Task: estimate the PBEsol+DMFT result for HfNiP(010) surface (space group No. 62) (5.5 Å thick layer).
Answer: Sommerfeld constant 5.880 mJ/(mol K²)

Q: What does PBEsol+DMFT give for CoHf3SSeTi3 (space group No. 174)?
A: The Sommerfeld constant is 13.959 mJ/(mol K²).

Q: What does PBEsol+DMFT give for gamma′-trinickel aluminide (Ni3Al) (+3.6% equibiaxial strain in (110))?
A: The Sommerfeld constant is 23.020 mJ/(mol K²).
In experiments on unstrained Ni3Al (Cu3Au type, Pm-3m), the Sommerfeld coefficient is 10.74 ×10⁻⁴ k_B/K per atom (zero field, fit with T^2 ln T spin-fluctuation term, heat capacity).

Q: What does PBEsol+DMFT give for Co2PdNi3 (space group P3m1)?
A: The Sommerfeld constant is 117.90 mJ/(mol K²).

Task: estimate the PBEsol+DMFT result for Ta6FeAlGa (space group P-6).
Answer: Sommerfeld constant 12.672 mJ/(mol K²)

Task: estimate the PBEsol+DMFT result for Al5CoRh4(110) surface (space group No. 123) (8.3 Å thick layer).
Answer: Sommerfeld constant 16.52 mJ/(mol K²)

Q: What does PBEsol+DMFT give for bcc palladium (Pd)?
A: The Sommerfeld constant is 3.567 mJ/(mol K²).
In experiments on Pd (Fm-3m), the Sommerfeld coefficient is 9.42 mJ/(mol K²) (low-temperature calorimetry).

Task: estimate the PBEsol+DMFT result for Mo2O6W(100) surface (space group No. 136) (7.4 Å thick layer).
Answer: Sommerfeld constant 15.975 mJ/(mol K²)

Task: estimate the PBEsol+DMFT result for RhRuZr6 (space group No. 139).
Answer: Sommerfeld constant 19.296 mJ/(mol K²)

Q: What does PBEsol+DMFT give for S3Se3VW2 (space group No. 8) (+3% equibiaxial strain in (100))?
A: The Sommerfeld constant is 12.168 mJ/(mol K²).

Task: estimate the PBEsol+DMFT result for PdPt7 (space group No. 225) (+0.75% equibiaxial strain in (001)).
Answer: Sommerfeld constant 35.376 mJ/(mol K²)

Task: estimate the PBEsol+DMFT result for CuTaW2 (space group No. 225).
Answer: Sommerfeld constant 7.088 mJ/(mol K²)

Task: estimate the PBEsol+DMFT result for CoSe2Ti6 (space group No. 189).
Answer: Sommerfeld constant 18.243 mJ/(mol K²)

Q: What does PBEsol+DMFT give for CuFe7 (space group No. 225)?
A: The Sommerfeld constant is 246.00 mJ/(mol K²).

Task: estimate the PBEsol+DMFT result for CoGe2Ir2PtSi6 (space group No. 6).
Answer: Sommerfeld constant 8.28 mJ/(mol K²)

Q: What does PBEsol+DMFT give for NiCuS4 (space group C2/c)?
A: The Sommerfeld constant is 13.512 mJ/(mol K²).

Q: What does PBEsol+DMFT give for MnSi4 (space group No. 229) (with the lattice vectors of MnGe4)?
A: The Sommerfeld constant is 52.05 mJ/(mol K²).

Task: estimate the PBEsol+DMFT result for NbO2 (niobium dioxide) (space group No. 160).
Answer: Sommerfeld constant 15.375 mJ/(mol K²)

Q: What does PBEsol+DMFT give for TaMo10 (space group C2/m)?
A: The Sommerfeld constant is 15.53 mJ/(mol K²).

Q: What does PBEsol+DMFT give for MnB4 (space group Immm) (+1% biaxial strain in the (001) plane)?
A: The Sommerfeld constant is 10.725 mJ/(mol K²).

Task: estimate the PBEsol+DMFT result for AgPd8 (space group No. 139).
Answer: Sommerfeld constant 41.589 mJ/(mol K²)

Task: estimate the PBEsol+DMFT result for Nb2SSeSi (space group No. 156).
Answer: Sommerfeld constant 4.780 mJ/(mol K²)

Q: What does PBEsol+DMFT give for C5Ta2Ti3 (space group No. 71)?
A: The Sommerfeld constant is 6.82 mJ/(mol K²).

Task: estimate the PBEsol+DMFT result for PSbSi2TaV (space group No. 99).
Answer: Sommerfeld constant 6.006 mJ/(mol K²)